DFT results

| Crystal | Space group | Functional | Result |
|---|---|---|---|
| GeIrSe4 | C2/m | r2SCAN+rVV10 | elastic modulus c46 -11.2 GPa |
| Br4OW | I4 | r2SCAN+rVV10 and r2SCAN | elastic modulus c16 2.0 GPa |
| AgZnInTe3 | Cm | r2SCAN+rVV10 | elastic modulus c44 20.2 GPa; elastic modulus c55 17.3 GPa; elastic modulus c66 11.9 GPa; elastic modulus c15 -2.0 GPa; elastic modulus c25 -4.9 GPa; elastic modulus c35 6.7 GPa |
| D024 HfPd3 | - | r2SCAN meta-GGA | elastic modulus c11 330 GPa; elastic modulus c12 136 GPa; elastic modulus c13 124 GPa; elastic modulus c33 338 GPa; elastic modulus c44 76.8 GPa |
| C10H8CoN2S2 | C2/c | r2SCAN+rVV10 | elastic modulus c46 4.3 GPa |
| C7H6CuN5 | P21 | r2SCAN+rVV10 | elastic modulus c46 -1.0 GPa |
| CoP2Sc3 | Pnma | r2SCAN meta-GGA | elastic modulus c11 216 GPa; elastic modulus c12 85.2 GPa; elastic modulus c13 66.8 GPa; elastic modulus c22 231 GPa; elastic modulus c23 71.2 GPa; elastic modulus c33 164 GPa |
| Ba8F2Ir | C2/m | r2SCAN+rVV10 | elastic modulus c11 17.8 GPa; elastic modulus c12 11.9 GPa; elastic modulus c13 7.4 GPa; elastic modulus c22 16.6 GPa; elastic modulus c23 5.2 GPa; elastic modulus c33 23.7 GPa |
| ScZn2Si2 | C2/m | r2SCAN meta-GGA | elastic modulus c11 108 GPa; elastic modulus c12 67.6 GPa; elastic modulus c13 69.1 GPa; elastic modulus c22 191 GPa; elastic modulus c23 46.4 GPa; elastic modulus c33 173 GPa |
| Cr8CuFe2NiS16 | R3m | r2SCAN meta-GGA | elastic modulus c11 158 GPa; elastic modulus c12 67.2 GPa; elastic modulus c13 64.1 GPa; elastic modulus c33 143 GPa; elastic modulus c44 25.3 GPa; elastic modulus c14 -4.2 GPa |
| AsAuEu | P6_3/mmc | r2SCAN meta-GGA | elastic modulus c11 142 GPa; elastic modulus c12 62.5 GPa; elastic modulus c13 38.6 GPa; elastic modulus c33 77.2 GPa; elastic modulus c44 30.0 GPa |
| CP2Te3Y6 | C2/m | r2SCAN meta-GGA | elastic modulus c44 60.3 GPa; elastic modulus c55 61.6 GPa; elastic modulus c66 55.3 GPa; elastic modulus c15 -16.5 GPa; elastic modulus c25 16.6 GPa; elastic modulus c35 0.3 GPa |
| PdSe4Y5 | C2/m | r2SCAN meta-GGA | elastic modulus c46 -12.4 GPa |
| O24P6Sn3W | R3 | r2SCAN meta-GGA | elastic modulus c11 122 GPa; elastic modulus c12 16.6 GPa; elastic modulus c13 42.3 GPa; elastic modulus c33 79.9 GPa; elastic modulus c44 44.5 GPa; elastic modulus c14 -7.6 GPa |
| Ag2GaIn8 | C2/m | r2SCAN meta-GGA | elastic modulus c44 12.1 GPa; elastic modulus c55 8.9 GPa; elastic modulus c66 18.9 GPa; elastic modulus c15 -2.2 GPa; elastic modulus c25 3.2 GPa; elastic modulus c35 -0.2 GPa |
| AlFeRuTi | F-43m | r2SCAN meta-GGA | elastic modulus c11 323 GPa; elastic modulus c12 110 GPa; elastic modulus c44 107 GPa |
| AlK3Se3 | P2_1/c | r2SCAN+rVV10 | elastic modulus c11 37.0 GPa; elastic modulus c12 11.2 GPa; elastic modulus c13 18.8 GPa; elastic modulus c22 29.6 GPa; elastic modulus c23 12.1 GPa; elastic modulus c33 41.0 GPa |
| CeAsO3 | P21/m | r2SCAN+U | elastic modulus c11 205 GPa; elastic modulus c12 61.9 GPa; elastic modulus c13 74.6 GPa; elastic modulus c22 184 GPa; elastic modulus c23 61.3 GPa; elastic modulus c33 196 GPa |
| HoGa | Cmcm | r2SCAN meta-GGA | elastic modulus c44 47.0 GPa; elastic modulus c55 77.2 GPa; elastic modulus c66 45.2 GPa |
| AlPt2SbTi2 | I-42d | r2SCAN meta-GGA | elastic modulus c11 221 GPa; elastic modulus c12 118 GPa; elastic modulus c13 115 GPa; elastic modulus c33 217 GPa; elastic modulus c44 78.0 GPa; elastic modulus c66 76.6 GPa |
| NiO3Sn | R-3 | r2SCAN+U | elastic modulus c11 322 GPa; elastic modulus c12 157 GPa; elastic modulus c13 114 GPa; elastic modulus c33 256 GPa; elastic modulus c44 80.7 GPa; elastic modulus c14 3.5 GPa |
| AuHfTa | P4/nmm | r2SCAN meta-GGA | elastic modulus c11 221 GPa; elastic modulus c12 132 GPa; elastic modulus c13 135 GPa; elastic modulus c33 256 GPa; elastic modulus c44 77.4 GPa; elastic modulus c66 97.1 GPa |
| AgS8Sc5 | F-43m | r2SCAN meta-GGA | elastic modulus c11 97.5 GPa; elastic modulus c12 65.7 GPa; elastic modulus c44 30.0 GPa |
| In4Mg2Sr3 | C2/m | r2SCAN meta-GGA | elastic modulus c46 -4.8 GPa |
| Ti2NbPt3 | Imma | r2SCAN meta-GGA | elastic modulus c11 286 GPa; elastic modulus c12 162 GPa; elastic modulus c13 191 GPa; elastic modulus c22 373 GPa; elastic modulus c23 164 GPa; elastic modulus c33 290 GPa |
| Ba2SrCaO4 | P2/m | r2SCAN meta-GGA | elastic modulus c46 2.2 GPa |
| Mo6O24Rb8Zr | C2/m | r2SCAN meta-GGA | elastic modulus c46 1.3 GPa |
| F6PSb | Pm | r2SCAN+rVV10 | elastic modulus c44 7.7 GPa; elastic modulus c55 15.4 GPa; elastic modulus c66 3.7 GPa; elastic modulus c15 -3.5 GPa; elastic modulus c25 3.2 GPa; elastic modulus c35 -24.1 GPa |
| BiIn2Zn2 | P4/mbm | r2SCAN meta-GGA | elastic modulus c11 66.6 GPa; elastic modulus c12 59.7 GPa; elastic modulus c13 34.6 GPa; elastic modulus c33 61.0 GPa; elastic modulus c44 9.7 GPa; elastic modulus c66 13.1 GPa |
| Pb2Pd3S2 | R-3m | r2SCAN meta-GGA | elastic modulus c11 85.0 GPa; elastic modulus c12 48.8 GPa; elastic modulus c13 55.5 GPa; elastic modulus c33 126 GPa; elastic modulus c44 28.1 GPa; elastic modulus c14 -3.6 GPa |
| B2TeTi5 | I4/mcm | r2SCAN meta-GGA | elastic modulus c11 276 GPa; elastic modulus c12 87.6 GPa; elastic modulus c13 97.9 GPa; elastic modulus c33 205 GPa; elastic modulus c44 97.6 GPa; elastic modulus c66 82.6 GPa |
| i-MAX Al3C3Cr4Zr2 | - | r2SCAN meta-GGA | elastic modulus c46 1.3 GPa |